GGA-PBEsol gives tetragonal La₃Cr₂N₆ [I4/mmm] a unit cell volume of 286.1 Å³ and a number of atoms in the cell of 22.
GGA-PBEsol predicts that monoclinic Cu₂CdSnSeTe₃ [Cm] has a unit cell volume (16 atoms) of 449.1 Å³ and a volume per atom of 28.07 Å³.
MACE-MPA-0+D3(BJ) (machine-learned potential) predicts that CaPbCdO2Cl2 [Cm] has a unit cell volume of 292.6 Å³, a number of atoms in the cell of 14 and a volume per atom of 20.90 Å³.
r2SCAN+rVV10 predicts that Ba2ZnCl6 [P21] has a conventional cell volume of 486.4 Å³ and a number of atoms in the cell of 18.
GGA-PBEsol gives orthorhombic Y₃Lu₃Al₂N [Fmm2] a volume of the conventional unit cell of 815.6 Å³ and a number of atoms in the cell of 36.
r2SCAN meta-GGA gives Ba4Cu3Te3 [P-3m1] a volume of the conventional unit cell of 355.5 Å³ and a number of formula units Z of 1.
r2SCAN+rVV10 gives monoclinic CoPTe [P2₁/c] a unit-cell volume (Z = 4) of 202.8 Å³.
r2SCAN+rVV10 predicts that tetragonal CePtCuGe₂ [P4/nmm] has a volume of the conventional unit cell of 182.5 Å³ and a number of atoms in the cell of 10.
HSE06 hybrid DFT gives tetragonal W₂RuPt₉ [P4/mmm] a unit cell volume of 180.4 Å³ and a number of atoms in the cell of 12.
r2SCAN+rVV10 predicts that orthorhombic Cd₂ZnSe₂S [Cmc2₁] has a volume of the unit cell of 601.0 Å³ and a number of atoms in the cell of 24.
r2SCAN meta-GGA predicts that monoclinic Fe₂RhPd₂ [C2/m] has a unit cell volume (10 atoms) of 138.5 Å³.
HSEsol gives orthorhombic Mo₂Sn₃Si [Fmm2] a volume of the conventional unit cell of 449.5 Å³ and a number of atoms in the cell of 24.
BEEF-vdW predicts that orthorhombic Ca₈N₂Bi₂TeSe [Amm2] has a volume of the unit cell of 751.3 Å³ and a number of formula units Z of 2.
SG4 predicts that orthorhombic La₂ZnCu [Amm2] has a cell volume V of 195.5 Å³, a number of atoms in the cell of 8 and a volume per atom of 24.44 Å³.
CHGNet 0.3.0 (machine-learned potential) gives tetragonal Ga₃PAs₂ [I-4m2] a conventional cell volume of 270.8 Å³, a number of formula units Z of 2 and a volume per atom of 22.57 Å³.
GGA-PBE gives tetragonal Cs₂O (cesium monoxide) [P4₂/nmc] a volume of the unit cell (Z = 2) of 203.6 Å³.
MS-B86bl predicts that cubic MgRhNiIn [F-43m] has a cell volume of 242.6 Å³, a number of formula units Z of 4 and a volume per atom of 15.16 Å³.
HSE06 hybrid DFT gives monoclinic Zn₂SnTe₃Se [Cm] a volume of the unit cell of 431.9 Å³ and a number of formula units Z of 2.
PET-OMat-S (machine-learned potential) predicts that monoclinic HfTi₂Zr₃N₄ [Cm] has a unit cell volume of 270.6 Å³ and a number of atoms in the cell of 20.
mBEEF gives orthorhombic Cs₃TaS₂Po₂ [Fmm2] a cell volume V of 1517 Å³ and a number of atoms in the cell of 32.
GGA-PBE predicts that hexagonal Ni₂Mo [P6₃/mmc] has a volume of the conventional unit cell (12 atoms) of 147.3 Å³.
GGA-PBEsol predicts that chalcopyrite copper thiogallate has a volume of the conventional unit cell of 292.5 Å³ and a number of formula units Z of 4.
r2SCAN meta-GGA predicts that CdSbO2F [P4/nmm] has a conventional cell volume of 148.0 Å³ and a number of atoms in the cell of 10.
r2SCAN-L gives orthorhombic TaPt₅ [Cmmm] a conventional cell volume of 190.9 Å³ and a number of atoms in the cell of 12.
GGA-PBE gives hexagonal Nb₇Mn₆C₈ [P6/m] a cell volume of 240.9 Å³ and a number of formula units Z of 1.
r2SCAN meta-GGA gives orthorhombic Fe₄Ni₅Ge₃ [Imm2] a volume of the conventional unit cell of 280.6 Å³, a number of atoms in the cell of 24 and a volume per atom of 11.69 Å³.
vdW-DF predicts that trigonal CuBr₂ (copper dibromide) [P-3m1] has a unit cell volume of 76.23 Å³ and a number of formula units Z of 1.
MACE-MPA-0 (machine-learned potential) gives rhombohedral Al₄PAs₂Sb [R3m] a unit cell volume (hexagonal axes) of 575.5 Å³ and a number of atoms in the cell of 24.
r2SCAN+U gives trigonal CsBaPuCl₆ [P-31c] a unit cell volume (Z = 2) of 737.5 Å³ and a volume per atom of 40.97 Å³.
HSE06+D3 predicts that (SF3)(BF4) [P21/m] has a unit cell volume (Z = 2) of 242.8 Å³.
r2SCAN meta-GGA predicts that orthorhombic Ta₃FeRu₂ [Cmmm] has a unit-cell volume of 184.3 Å³ and a number of formula units Z of 2.
GGA-PBEsol predicts that fluorite-type PtAl2 [Fm-3m] has a conventional cell volume of 205.0 Å³ and a number of atoms in the cell of 12.